Calculated properties

crystal	space group	method	result	experimental value
PbSO3	R3m	r²SCAN+rVV10	density ρ 6.21 g/cm³; formation energy with respect to competing phases 179 meV/atom; cohesive energy Ec 4.31 eV/atom	PbSO3 (orthorhombic): density = 6.28 g/cm³
L12 TaRh3	Pm-3m	AM05	DOS near EF (about ±0.4 eV) 0.592 states/eV per atom	-
RbBaPdS7	C2/m	HSE06	calculated VBM–CBM gap 1.64 eV	-
ordered BiI0.5Br0.5	C2/m	r²SCAN+rVV10, averaged at 300 K	mean hole effective mass mh* 0.48 m_e	-